Calculated properties

We ran PBEsol+DMFT on Zr4VS6Se4 (P3m1) and found that its γel is 79.20 mJ/(mol K²).
When CoSi (Pnma) is calculated with r2SCAN+DMFT at 600 K with a fixed double counting, the minimum of the magnetic-ion character at the VBM and at the CBM (DMFT, 0 if gapless or if the gap is set by a wide band) is 0.00 % and the electronic heat capacity coefficient by DMFT is 3.6 mJ/(mol K²). Measurements on CoSi (P213) find a Sommerfeld coefficient of 1.3 mJ/(mol K²).